First-principles data

We ran EAM (force field) on the Ag-Al compound Ag2Al in Fm-3m and found that its unit cell volume is 233.6 Å³ and its number of atoms in the cell is 12.
When the titanium niobium silicide TiNbSi4 in F222 is calculated with PET-MAD-S 1.6 (machine-learned potential), the unit cell volume is 341.0 Å³ and the number of formula units Z is 4.
When the Ni-In-Ga compound Ni2In2Ga in Immm is calculated with r2SCAN meta-GGA, the unit cell volume (Z = 2) is 159.5 Å³ and the volume per atom is 15.95 Å³.
When the rubidium vanadium oxide Rb4V2O7 in C2/m is calculated with r2SCAN+U, the unit cell volume is 500.2 Å³, the number of formula units Z is 2 and the volume per atom is 19.24 Å³.
We ran PET-MAD-S 1.6 (machine-learned potential) on ordered Mg0.4Zn0.6S0.2Te0.8 in R3m and found that its unit cell volume (hexagonal axes, 30 atoms) is 856.3 Å³ and its volume per atom is 28.54 Å³.
When GeSn2Se2Te in Fmm2 is calculated with PET-OMat-S (machine-learned potential), the unit cell volume is 670.0 Å³, the number of formula units Z is 4 and the volume per atom is 27.92 Å³.
We ran r2SCAN meta-GGA on the manganese oxide Mn5O6 in C2/m and found that its unit cell volume (22 atoms) is 246.0 Å³.
We ran rVV10 on the zirconium molybdenum sulfide Zr2MoS6 in C2/m and found that its unit cell volume is 388.2 Å³ and its number of formula units Z is 2.
When zinc blende gallium arsenide in F-43m is calculated with r2SCAN+D3(BJ), the unit cell volume (Z = 4) is 180.6 Å³.
When the thallium strontium oxide Tl2Sr4O7 in Cmcm is calculated with r2SCAN meta-GGA, the unit cell volume is 839.3 Å³ and the number of atoms in the cell is 52.
When the indium titanium fluoride InTiF4 in C2/c is calculated with r2SCAN+U, the unit cell volume (24 atoms) is 366.0 Å³.
We ran DFT (PBEsol) on the vanadium gallium boride V2GaB2 in Cmmm and found that its unit cell volume is 99.50 Å³ and its number of formula units Z is 2.
When the yttrium bismuth chloride YBiCl6 in C2 is calculated with r2SCAN+rVV10, the unit cell volume (Z = 2) is 487.0 Å³ and the volume per atom is 30.44 Å³.
When the Ba-Mg-Zn compound Ba5Mg4Zn in P4/mmm is calculated with r2SCAN meta-GGA, the unit cell volume is 402.0 Å³ and the number of formula units Z is 1.
We ran r2SCAN+U on Co2AsO3Cl in Ama2 and found that its unit cell volume is 542.9 Å³ and its number of formula units Z is 4.
When the zirconium titanium niobium nitride ZrTiNbN3 in P312 is calculated with optB86b-vdW, the unit cell volume is 133.1 Å³, the number of formula units Z is 2 and the volume per atom is 11.09 Å³.
When the silver palladium oxide Ag2PdO2 in Immm is calculated with BLYP, the unit cell volume (Z = 2) is 155.1 Å³.
When CaAuAs in P63mc is calculated with DFT (PBEsol), the unit cell volume (Z = 2) is 130.9 Å³.
We ran r2SCAN meta-GGA on the Ti-Mo-Au-Al compound TiMoAuAl in Pmmm and found that its unit cell volume is 62.28 Å³ and its number of atoms in the cell is 4.
We ran DFT-LDA on KH2PO3Te in Cm and found that its unit cell volume (16 atoms) is 241.0 Å³.
When titanium niobium oxide (TiNb2O7) in Cm is calculated with r2SCAN meta-GGA, the unit cell volume is 804.6 Å³ and the number of formula units Z is 6.
We ran HSE06 hybrid DFT on Li2Ga2SiS6 in Cc and found that its unit cell volume is 917.4 Å³, its number of formula units Z is 4 and its volume per atom is 20.85 Å³.
We ran r2SCAN+rVV10 on HgZn3S3Te in P3m1 and found that its unit cell volume is 183.8 Å³, its number of formula units Z is 1 and its volume per atom is 22.98 Å³.
When ZrSi3O8 in P3m1 is calculated with rigid-ion Morse (force field), the unit cell volume (Z = 1) is 245.5 Å³.
We ran r2SCAN meta-GGA on RhCuTe4 in P2/m and found that its unit cell volume (6 atoms) is 154.5 Å³ and its volume per atom is 25.74 Å³.
When the strontium lead hafnium oxide SrPbHf2O6 in Cm is calculated with r2SCAN meta-GGA, the unit cell volume (Z = 2) is 301.0 Å³.
When Nb4CN3 in Cmmm is calculated with SevenNet-0 (machine-learned potential), the unit cell volume (Z = 2) is 178.9 Å³ and the volume per atom is 11.18 Å³.
When the Fe-Pt-Pd-Ni compound Fe4PtPd2Ni3 in P4mm is calculated with r2SCAN meta-GGA, the unit cell volume is 126.2 Å³, the number of atoms in the cell is 10 and the volume per atom is 12.62 Å³.
We ran HSE06 hybrid DFT on the Sc-Co compound Sc4Co in P-1 and found that its unit cell volume is 104.6 Å³, its number of atoms in the cell is 5 and its volume per atom is 20.92 Å³.
When tin selenide (SnSe) in P63/mmc is calculated with r2SCAN+rVV10, the unit cell volume is 108.7 Å³ and the number of atoms in the cell is 4.
When In5Ga2Sb3As4 in R3m is calculated with BEEF-vdW, the unit cell volume (hexagonal axes, 42 atoms) is 1322 Å³.
We ran DFT (PBEsol) on the Pt-Co-Ni-Al compound Pt2CoNi2Al5 in C2/m and found that its unit cell volume (20 atoms) is 255.0 Å³ and its volume per atom is 12.75 Å³.